Simulation summary

Nb3IrPt2 (space group P4/mmm) | MS0 | unit-cell volume (6 atoms) 94.26 Å³
In4Sn3 (space group R-3m) | DFT-r2SCAN | unit cell volume (hexagonal axes, Z = 3) 600.1 Å³ | volume per atom 28.58 Å³
titanium iron platinum nitride Ti₂FePtN (space group Cmmm) | DFT-PBEsol (remark: doubtful: it relaxed to a cell whose proportions differ from the given one's by over 8%) | volume of the unit cell 122.2 Å³ | number of atoms in the cell 10 | volume per atom 12.22 Å³
yttrium indium nitride YIn₃N₄ (space group Cm) | DFT-r2SCAN | cell volume V (16 atoms) 259.5 Å³